Within r2SCAN, AgAu6Sn (Amm2) is found to have a V_zz(Ag) of 1.84 ×10²¹ V/m², a silver electric field gradient (EFG) asymmetry parameter of 0.92, a V_zz(Sn) of 1.61 ×10²¹ V/m² and a tin electric field gradient (EFG) asymmetry parameter of 0.27.
BaAu4Ga (C2/m) was studied in r2SCAN, where its Ba 5d projected DOS at the Fermi level (states/eV per Ba atom) equals 0.43, its Au 5d projected DOS at the Fermi level (states/eV per Au atom) equals 0.071, its Ga 4s projected DOS at the Fermi level (states/eV per Ga atom) equals 0.098 and its Ga 4p projected DOS at the Fermi level (states/eV per Ga atom) equals 0.46.
Within r2SCAN, Ti2Ru3Ge (Cmmm) is found to have an elastic constant C11 of 386 GPa, an elastic constant C12 of 185 GPa, an elastic constant C13 of 143 GPa, an elastic constant C22 of 394 GPa, an elastic constant C23 of 141 GPa and an elastic constant C33 of 427 GPa.
Ta2WSeS5 (Cm) was studied in r²SCAN+rVV10, where its V_zz(Se) equals 7.81 ×10²¹ V/m² and its selenium electric field gradient (EFG) asymmetry parameter equals 0.94.
Within r2SCAN, SrYCu2 (Amm2) is found to have a colour parameter L* of 81, a color coordinate a* of 3, a b* value of 12 and a CIELAB chroma C* of 13.
Within r²SCAN+rVV10, NpSe4Br6 (P-1) is found to have a mean Bader effective charge Q_B of Np of 2.13 e, a mean Bader effective charge Q_B of Se of 0.27 e and a mean Bader effective charge Q_B of Br of -0.54 e.
Within r²SCAN+rVV10, a-Hf26.2La12.9O39N21.9 (remark: a learned potential made the glass) is found to have a high-frequency relative permittivity (ε_∞) of 5.42 and a zero-frequency dielectric constant of 25.7.
ScCoGe (P-62m) was studied in r2SCAN, where its ΔE_f equals -0.67 eV atom⁻¹.